With r2SCAN, we obtain for TiTcSn4 (I4/mcm) a shear modulus of 73 GPa and a Young's modulus of 177 GPa.
With r2SCAN, we obtain for Cs4TlCa3F12 (Im-3m) a nearest neighbours (Ca–F) of 2.21 Å, a nearest neighbours (Tl–F) of 2.36 Å and a nearest neighbours (Cs–F) of 3.23 Å.
With r2SCAN, we obtain for OsGa3 (P4_2/mnm) (at a pressure of 9 GPa) a volume of 16.8 Å³ per atom.
Calculations on a neutral Fe-on-Cr antisite in CrFeNi6 (P4/mmm) (32-atom supercell) with PBEsol+DMFT yield a largest lasting moment of a d shell in the paramagnet of 2.777 μB and a largest instantaneous moment of a d shell of 3.270 μB.
With r2SCAN, we obtain for TaPt6Al (P4/mmm) (remark: metallic, and in good metals electrons carry most of the heat) a bulk over shear modulus of 2.46, a longitudinal sound speed of 4.63 km/s, a transverse sound speed of 2.38 km/s, a mean sound speed of 2.66 km/s, a Debye temperature of 320 K and a minimum lattice thermal conductivity of 0.85 W/(m K).
With r2SCAN, we obtain for a random alloy of AlN0.967As0.033 (P6_3mc) a volume of 10.7 Å³ per atom.
With r2SCAN, we obtain for Y2Pt6B (R-3m) a nearest neighbours (Pt–B) of 2.16 Å and a nearest neighbours (Y–Pt) of 2.90 Å.
Calculations on a (100) slab of PdCu5 (Cmmm) (5.5 Å slab) with r2SCAN+SOC yield a calculated band gap of 0.00 eV.
Calculations on ScMg4Au5 (P4/mmm) with r2SCAN yield a bulk modulus of 94 GPa.
Calculations on HfNiGa2 (Cmcm) with r2SCAN yield a mean interband ε2 from 800 to 2500 nm of 25.
With r2SCAN, we obtain for Y2RhPtSi4 (Amm2) a formation energy of -1.02 eV per atom.
With r2SCAN, we obtain for a (2-1-16) slab of ScAl(BO3)2 (R-3) (O-terminated, with B, O, O, O, ScAl and O beneath) an outer atoms move out from slab middle (O) of -1.65 Å.
With Stillinger-Weber (force field), we obtain for Zn5S4Te (R3m) (at a pressure of 3 GPa) a lowest optical phonon at the zone centre (negative if imaginary) of 50.64 cm⁻¹.
With r2SCAN+rVV10, we obtain for C11H18N8O3 (Pmn2_1) an electron density of states mass of 9.4 m_e, an effective density of conduction states at 300 K of 7.2e+20 per cm³, a distance to the next conduction band of 0.00 eV, a hole mass of 19 m_e, a hole density of states mass of 15 m_e and an effective density of valence states at 300 K of 1.4e+21 per cm³.
Calculations on HfMoAg (P4/nmm) with r2SCAN yield a states at Fermi level with spin-orbit coupling of 0.44 per eV per atom.
Calculations on an In-on-Hg substitution in a sheet of mercuric iodide (site fraction 1/8) with r2SCAN yield a lattice constant a of 9.039 Å, a height between the outermost atoms of 6.714 Å, a mean distance from the doped site to its 4 nearest neighbours of 2.948 Å and a change in area per atom of 2.244 %.
With r2SCAN, we obtain for a (100) slab of BaLu2O4 (Pnma) (terminated by a half-occupied layer of Ba, with O beneath) a tensile surface stress averaged over directions of 0.9 N/m.
With PBEsol, we obtain for Na2CdSnS4 (I-4) (+3.38% shear strain between [110] and [001]) a lowest optical phonon at the zone centre (negative if imaginary) of 67.28 cm⁻¹, a mean electronic relative permittivity of 4.639 and a long-wavelength refractive index (mean over directions) of 2.154.
With r2SCAN, we obtain for ScSi on InP(001) an interface energy of -1.20 J/m².
Calculations on Mn2NbAl (P4/mmm) with r2SCAN yield a reflectance (450 nm) of 51 %, a reflectance (550 nm) of 48 %, a reflectance (633 nm) of 49 % and a reflectance (650 nm) of 50 %.
With PET-OMAD-S (machine-learned potential), we obtain for Ti2Ru3RhAl2 (P4/mmm) a shear modulus (Hill average) of 106.8 GPa, a Young's modulus (Hill average) of 272.2 GPa, an elastic constant C11 of 372.2 GPa, an elastic constant C12 of 120.5 GPa, an elastic constant C13 of 114.5 GPa and an elastic constant C33 of 370.0 GPa.
With r2SCAN+rVV10, we obtain for Se3S2 (Cc) an electron effective mass of 1.10 electron masses.
Calculations on B6TeO12 (P6) with HSE06 yield a formation energy of -2.01 eV per atom.
With r2SCAN, we obtain for Ca3Ni7Sn2 (R-3m) a width of hyperbolic range of 0.00 eV and a mean interband ε2 from 800 to 2500 nm of 43.